DFT results

* tetragonal Ni₄Cu₂InGa in I4/mmm, No. 139: rev-vdW-DF2 mean atomic volume 12.4 Å^3/atom
* HfRhNiZn in I-4m2: r²SCAN mean atomic volume 14.4 Å^3/atom